DFT results

According to DFT-r2SCAN, AgNpTiO6 (space group P-31c) has a field gradient Vzz (Ag) of 0.65 ×10²¹ V/m², a field gradient's asymmetry (Ag) of 0.00, a field gradient Vzz (Ti) of 1.19 ×10²¹ V/m², a field gradient's asymmetry (Ti) of 0.00, a quadrupole coupling size (Ti) of 7.11 MHz and a highest NQR line (Ti) of 1.52 MHz.